DFT results

[r2SCAN] AgZnPO₄ [P2₁/c], 300 K: κ_lat (grain size 100 nm) = 0.76 W m-1 K-1, volumetric heat capacity at constant volume = 2.10 MJ/(m³ K)